DFT results

## strontium platinum boride SrPt<sub>4</sub>B (P6/mmm)
r²SCAN results
field gradient's asymmetry (B): 0.00

## C<sub>5</sub>H<sub>6</sub>N<sub>10</sub>O (P-1)
r2SCAN+rVV10 results
electron effective mass: 13.00 m_e

## CaMn2P2 (P-3m1)
r²SCAN results
quadrupole coupling size (Mn): 6.28 MHz
highest NQR line (Mn): 1.69 MHz
field gradient Vzz (P): -0.69 ×10²¹ V/m²
field gradient's asymmetry (P): 0.83

## layered double perovskite Cs<sub>4</sub>Bi<sub>2</sub>CdCl<sub>12</sub>
r2SCAN and r2SCAN+rVV10 results
electronic permittivity: 3.23
ionic permittivity: 5.22
refractive index: 1.80
birefringence: 0.003
reflectance below the gap: 0.081
electronic polarisability: 61.6 Å³ per formula unit

## strontium calcium bismuth oxide Sr<sub>2</sub>Ca<sub>2</sub>Bi<sub>2</sub>O (I4/mmm)
Boltzmann equation in r2SCAN results
share of the lattice thermal conductivity that is tunnelling between modes at 300 K by the Boltzmann equation in r2SCAN: 4.67 %
ratio of the best direction's lattice thermal conductivity to the worst's at 300 K by the Boltzmann equation in r2SCAN: 2.68
lattice thermal conductivity in its worst direction at 300 K by the Boltzmann equation in r2SCAN: 1.24 W/(m K)
mean width of the phonons, as a share of their frequency, at 300 K by the Boltzmann equation in r2SCAN: 4.59 %
mean lattice thermal conductivity in r2SCAN at 300 K: 2.62 W/(m K)

## lanthanum iridium boride La<sub>2</sub>IrB<sub>10</sub> (Pbam)
r²SCAN results
volume: 10.9 Å³/atom

## TlSe-type InGaSe<sub>2</sub>
r2SCAN+rVV10 results
states at the Fermi level per eV per atom of its element (In 5s): 0.070
states at the Fermi level per eV per atom of its element (In 5p): 0.066
states at the Fermi level per eV per atom of its element (Ga 4s): 0.004
states at the Fermi level per eV per atom of its element (Ga 4p): 0.007
states at the Fermi level per eV per atom of its element (Se 4p): 0.060

## P3121 GeO2(10-11) on Fm-3m RbH(110)
r2SCAN+rVV10 with HSE06 band edges results
valence offset (film less substrate): -2.52 eV
conduction offset (film less substrate): -0.988 eV

## barium platinum boride BaPt<sub>4</sub>B<sub>4</sub> (I4/m), (001) surface plane, film thickness 5.3 Å
r²SCAN results
density of states within about 0.2 eV of the Fermi level: 0.470 states/eV per atom

## epsilon-FeO(OH)
r2SCAN+U results
mean Bader charge (Fe): 1.93 e
mean Bader charge (O): -1.28 e
mean Bader charge (H): 0.62 e

## nickel molybdenum oxide NiMoO<sub>3</sub> (R-3), (0001) in-plane biaxial strain of +2%
PBEsol results
calculated band gap: 0.00 eV

## potassium manganese fluoride K<sub>2</sub>MnF<sub>4</sub> (I4/mmm)
r2SCAN+U results
calculated band gap: 3.81 eV

## a-Zr<sub>0.1667</sub>Si<sub>0.1667</sub>O<sub>0.6667</sub>, N interstitial defect
HSE06 results
remark: this method failed its lab check; a learned potential made the glass
standard deviation over sites of the transition level above valence band (+1/0): 0.53 eV
standard deviation over sites of the transition level above valence band (0/-1): 0.30 eV
standard deviation over sites of the transition level above valence band (-1/-2): 0.31 eV
standard deviation over sites of the transition level above valence band (-2/-3): 0.32 eV
standard deviation over sites of the transition level above valence band (+1/-1): 0.17 eV
standard deviation over sites of the transition level above valence band (-1/-3): 0.28 eV

## film of AgInSe<sub>2</sub>(101) (I-42d) on Bi<sub>2</sub>Se<sub>3</sub>O<sub>10</sub>(100) (C2/c)
r2SCAN+rVV10 results
work of separation: 0.34 J/m²
shortest distance across: 2.29 Å

## palladium platinum telluride PdPt<sub>4</sub>Te<sub>8</sub> (R-3m)
r2SCAN+rVV10 results
width of hyperbolic range: 0.00 eV
mean interband ε2 from 800 to 2500 nm: 29

## tin nickel selenide SnNi<sub>2</sub>Se<sub>3</sub> (P-3m1), (0001) surface plane, film thickness 15.2 Å
r²SCAN results
work function: 4.70 eV